Calculated properties

Compound	Symmetry	experimental value	Method	Heat capacity Cv at 50 K [J/(mol K)]	Heat capacity Cv at 100 K [J/(mol K)]	Heat capacity Cv at 200 K [J/(mol K)]	Heat capacity Cv at 298 K [J/(mol K)]	Heat capacity Cv at 600 K [J/(mol K)]	Heat capacity Cv at 1000 K [J/(mol K)]
rhombohedral BTO (BaTiO3)	-	BaTiO3 (P4mm): heat capacity = 97.69 J/(mol K) (298 K)	r2SCAN	15.5	43.5	82.0	100.0	117.5	122.0
cubic Be₄TeO₇	F-43m, no. 216	-	r2SCAN	8	36	109	169	253	281